Simulation summary

We ran r2SCAN+U shifted to the HSE06 gap on PuNiBa2O6 [Fm-3m, #225] and found that its static refractive index n(0) is 2.23, its high-frequency dielectric constant ε_∞ is 4.98, its refractive index n (λ = 589 nm) is 2.33, its absorption threshold for vertical transitions at α = 1 μm⁻¹ is 2.75 eV, its theoretical absorption onset relative to the band gap is 0.26 eV and its absorption threshold for vertical transitions at α = 10 μm⁻¹ is 3.93 eV.
We ran r2SCAN shifted to the HSE06 gap on TaNpBaO6 [P-31c, #163] and found that its static refractive index n(0) is 1.94, its high-frequency dielectric constant ε_∞ is 3.77, its refractive index n (λ = 589 nm) is 1.99, its birefringence Δn at long wavelengths is 0.193, its optical birefringence at 589 nm is 0.233 and its Abbe value is 19.
We ran r2SCAN+rVV10 shifted to the HSE06 gap on InYSr2Te5 [Cmc2_1, #36] and found that its static refractive index n(0) is 2.80, its high-frequency dielectric constant ε_∞ is 7.83, its refractive index n (λ = 589 nm) is 3.20, its birefringence Δn at long wavelengths is 0.177, its optical birefringence at 589 nm is 0.400 and its absorption threshold for vertical transitions at α = 1 μm⁻¹ is 1.65 eV.
We ran r2SCAN shifted to the HSE06 gap on Li2SrNpF8 [C2] and found that its static refractive index n(0) is 1.50, its high-frequency dielectric constant ε_∞ is 2.25, its refractive index n (λ = 589 nm) is 1.51, its birefringence Δn at long wavelengths is 0.026, its optical birefringence at 589 nm is 0.027 and its Abbe value is 77.
When HgP2 [P2_1/c, #14] is calculated with r2SCAN shifted to the HSE06 gap, the static refractive index n(0) is 3.44, the high-frequency dielectric constant ε_∞ is 11.9, the refractive index n (λ = 589 nm) is 3.73, the birefringence Δn at long wavelengths is 0.461, the optical birefringence at 589 nm is 0.727 and the absorption threshold for vertical transitions at α = 1 μm⁻¹ is 0.88 eV.
We ran r2SCAN+rVV10 shifted to the HSE06 gap on C10H14Cl4N4Zn [C2/c] and found that its static refractive index n(0) is 1.75, its high-frequency dielectric constant ε_∞ is 3.06, its refractive index n (λ = 589 nm) is 1.79, its birefringence Δn at long wavelengths is 0.220, its optical birefringence at 589 nm is 0.242 and its Abbe value is 22.
When C26H32N2 [P-1, #2] is calculated with r2SCAN+rVV10 shifted to the HSE06 gap, the static refractive index n(0) is 1.82, the high-frequency dielectric constant ε_∞ is 3.30, the refractive index n (λ = 589 nm) is 1.92, the birefringence Δn at long wavelengths is 0.406, the optical birefringence at 589 nm is 0.513 and the absorption threshold for vertical transitions at α = 1 μm⁻¹ is 2.69 eV.
We ran r2SCAN+U+rVV10 shifted to the HSE06 gap on FeTa2F12 [P-1] and found that its static refractive index n(0) is 1.58, its high-frequency dielectric constant ε_∞ is 2.49, its refractive index n (λ = 589 nm) is 1.60, its birefringence Δn at long wavelengths is 0.022, its optical birefringence at 589 nm is 0.024 and its Abbe value is 48.
We ran r2SCAN shifted to the HSE06 gap on Na9LaSi4S12 [C2] and found that its static refractive index n(0) is 2.07, its high-frequency dielectric constant ε_∞ is 4.29, its refractive index n (λ = 589 nm) is 2.15, its birefringence Δn at long wavelengths is 0.089, its optical birefringence at 589 nm is 0.101 and its Abbe value is 19.
When Rb2HgPb [Cmcm] is calculated with r2SCAN shifted to the HSE06 gap+SOC, the static refractive index n(0) is 3.59, the high-frequency dielectric constant ε_∞ is 12.9, the refractive index n (λ = 589 nm) is 3.02, the birefringence Δn at long wavelengths is 0.842, the optical birefringence at 589 nm is 1.571 and the absorption threshold for vertical transitions at α = 1 μm⁻¹ is 0.74 eV.
We ran r2SCAN shifted to the HSE06 gap on AgCuVO4 [Pnma] and found that its static refractive index n(0) is 2.27, its high-frequency dielectric constant ε_∞ is 5.14, its refractive index n (λ = 589 nm) is 2.38, its birefringence Δn at long wavelengths is 0.138, its optical birefringence at 589 nm is 0.207 and its Abbe value is 12.
When Mn4SiO7TeBr2 [P2_1/m, #11] is calculated with r2SCAN+U+rVV10 shifted to the HSE06 gap, the static refractive index n(0) is 1.98, the high-frequency dielectric constant ε_∞ is 3.90, the refractive index n (λ = 589 nm) is 2.03, the birefringence Δn at long wavelengths is 0.117, the optical birefringence at 589 nm is 0.136 and the Abbe value is 24.